Computed values

Crystal & Symmetry & Case & Method & Remark & Computed VBM–CBM gap [eV] \\
\hline
Y$_{3}$Sb$_{5}$O$_{12}$ & I$\bar{4}$3m, no. 217 & - & r²SCAN & - & 3.61 \\
LaYO$_{2}$(O$_{2}$) & Cm, no. 8 & - & HSE06 & - & 5.42 \\
Mg$_{2}$Zr$_{2}$GaAl & P$\bar{6}$m2, no. 187 & - & r²SCAN & - & 0.00 \\
HoCdRhO4 & Imma & - & HSE06 & 4f levels left out & 1.88 \\
MnNi2Ga3 & P4/mmm & - & N12 & - & 0.00 \\
GaAl$_{5}$P$_{6}$ & Pmm2, no. 25 & on the lattice of GaAl5As6 & DD-PBE0 & - & 2.35 \\
ZrTiSnS$_{6}$ & P3m1, no. 156 & - & HSE06+D3(BJ) & - & 1.05 \\
NpPt$_{6}$B$_{2}$ & P6/mmm, no. 191 & - & r²SCAN & - & 0.00 \\